Formula; Symmetry; Theory; Result
Mn8Hf3Sc; No. 8; DFT-r2SCAN; "electric field gradient (EFG) Vzz at scandium nuclei -1.42 ×10²¹ V/m²; Sc-site field-gradient asymmetry parameter 0.07; absolute value of the nuclear quadrupole coupling constant of scandium 7.56 MHz; highest NQR transition frequency for Sc 1.62 MHz"
ZrPoO; No. 129; r2SCAN+rVV10; "electric field gradient (EFG) Vzz at oxygen nuclei 2.08 ×10²¹ V/m²; O-site field-gradient asymmetry parameter 0.00; absolute value of the nuclear quadrupole coupling constant of oxygen 1.29 MHz; highest NQR transition frequency for O 0.386 MHz"
CuScY; No. 62; DFT-r2SCAN; "electric field gradient (EFG) Vzz at copper nuclei 4.84 ×10²¹ V/m²; Cu-site field-gradient asymmetry parameter 0.79; absolute value of the nuclear quadrupole coupling constant of copper 25.8 MHz; highest NQR transition frequency for Cu 14.2 MHz"
Hg2BrF3; No. 12; r2SCAN+rVV10; "electric field gradient (EFG) Vzz at bromine nuclei 32.2 ×10²¹ V/m²; Br-site field-gradient asymmetry parameter 0.93; absolute value of the nuclear quadrupole coupling constant of bromine 240 MHz; highest NQR transition frequency for Br 136 MHz"
Hf2TaAl; P4/mmm; DFT-r2SCAN; "electric field gradient (EFG) Vzz at hafnium nuclei -16.7 ×10²¹ V/m²; Hf-site field-gradient asymmetry parameter 0.40; absolute value of the nuclear quadrupole coupling constant of hafnium 1358 MHz; highest NQR transition frequency for Hf 286 MHz; electric field gradient (EFG) Vzz at tantalum nuclei -13.9 ×10²¹ V/m²; Ta-site field-gradient asymmetry parameter 0.00"
Ni4MgSc3; No. 166; DFT-r2SCAN; "electric field gradient (EFG) Vzz at magnesium nuclei 0.09 ×10²¹ V/m²; Mg-site field-gradient asymmetry parameter 0.00; absolute value of the nuclear quadrupole coupling constant of magnesium 0.424 MHz; highest NQR transition frequency for Mg 0.127 MHz"
Au2SrSiSe4; No. 23; r2SCAN+rVV10; "electric field gradient (EFG) Vzz at strontium nuclei -5.91 ×10²¹ V/m²; Sr-site field-gradient asymmetry parameter 0.33; absolute value of the nuclear quadrupole coupling constant of strontium 43.6 MHz; highest NQR transition frequency for Sr 7.21 MHz"
UPuN2; R-3m; DFT-r2SCAN; "electric field gradient (EFG) Vzz at nitrogen nuclei -0.11 ×10²¹ V/m²; N-site field-gradient asymmetry parameter 0.00; absolute value of the nuclear quadrupole coupling constant of nitrogen 0.054 MHz; highest NQR transition frequency for N 0.040 MHz"
InAu2Pd2; No. 12; DFT-r2SCAN; "electric field gradient (EFG) Vzz at indium nuclei 0.95 ×10²¹ V/m²; In-site field-gradient asymmetry parameter 0.55; absolute value of the nuclear quadrupole coupling constant of indium 17.7 MHz; highest NQR transition frequency for In 2.87 MHz"
Cs5P2I2; No. 64; r2SCAN+rVV10; "electric field gradient (EFG) Vzz at phosphorus nuclei -8.15 ×10²¹ V/m²; P-site field-gradient asymmetry parameter 0.22; electric field gradient (EFG) Vzz at iodine nuclei 3.67 ×10²¹ V/m²; I-site field-gradient asymmetry parameter 0.02; absolute value of the nuclear quadrupole coupling constant of iodine 61.0 MHz; highest NQR transition frequency for I 18.3 MHz"
scheelite-type neodymium(III) arsenate; -; DFT-r2SCAN; "electric field gradient (EFG) Vzz at arsenic nuclei 3.54 ×10²¹ V/m²; As-site field-gradient asymmetry parameter 0.00; absolute value of the nuclear quadrupole coupling constant of arsenic 26.6 MHz; highest NQR transition frequency for As 13.3 MHz; electric field gradient (EFG) Vzz at oxygen nuclei 13.4 ×10²¹ V/m²; O-site field-gradient asymmetry parameter 0.22"
Cd2(C4O4)(OH)2; Pbca; r2SCAN+rVV10; "electric field gradient (EFG) Vzz at cadmium nuclei 6.64 ×10²¹ V/m²; Cd-site field-gradient asymmetry parameter 0.97; electric field gradient (EFG) Vzz at hydrogen nuclei 3.88 ×10²¹ V/m²; H-site field-gradient asymmetry parameter 0.02; absolute value of the nuclear quadrupole coupling constant of hydrogen 0.268 MHz; highest NQR transition frequency for H 0.202 MHz"
Cs2FeCrS4; Fddd; r2SCAN+rVV10; "electric field gradient (EFG) Vzz at cesium nuclei 2.53 ×10²¹ V/m²; Cs-site field-gradient asymmetry parameter 0.48; absolute value of the nuclear quadrupole coupling constant of cesium 0.210 MHz; highest NQR transition frequency for Cs 0.044 MHz; electric field gradient (EFG) Vzz at iron nuclei -2.26 ×10²¹ V/m²; Fe-site field-gradient asymmetry parameter 0.10"
TiTa6Mo2; C2/m; DFT-r2SCAN; "electric field gradient (EFG) Vzz at titanium nuclei 1.65 ×10²¹ V/m²; Ti-site field-gradient asymmetry parameter 0.64; absolute value of the nuclear quadrupole coupling constant of titanium 9.85 MHz; highest NQR transition frequency for Ti 2.02 MHz; electric field gradient (EFG) Vzz at molybdenum nuclei -2.60 ×10²¹ V/m²; Mo-site field-gradient asymmetry parameter 0.25"
AcIBr2; No. 63; r2SCAN+rVV10; "electric field gradient (EFG) Vzz at bromine nuclei -9.15 ×10²¹ V/m²; Br-site field-gradient asymmetry parameter 0.39; absolute value of the nuclear quadrupole coupling constant of bromine 68.3 MHz; highest NQR transition frequency for Br 35.0 MHz"
Mn(NO3)2 (manganese(II) nitrate); No. 205; r2SCAN+U; "electric field gradient (EFG) Vzz at manganese nuclei -2.22 ×10²¹ V/m²; Mn-site field-gradient asymmetry parameter 0.00; absolute value of the nuclear quadrupole coupling constant of manganese 17.7 MHz; highest NQR transition frequency for Mn 5.30 MHz; electric field gradient (EFG) Vzz at nitrogen nuclei -0.72 ×10²¹ V/m²; N-site field-gradient asymmetry parameter 0.00"